First-principles data

r²SCAN+rVV10 predicts that rock-salt KBr has a m$_{e}$* of 0.39 m_0. Experimentally, KBr (Fm-3m) has an electron mass of 0.7 m_e (polaron mass, low temperature, cyclotron resonance).